First-principles data

Task: estimate the DFT (PBE) result for ordered Sc0.5Ga0.5N (R-3m).
Answer: cell volume V (hexagonal axes) 127.2 Å³ and number of atoms in the cell 12

Q: What does DFT (PBEsol) give for ordered Sn0.6Si0.3Ge0.1 (Cm)?
A: The cell volume V (20 atoms) is 565.4 Å³.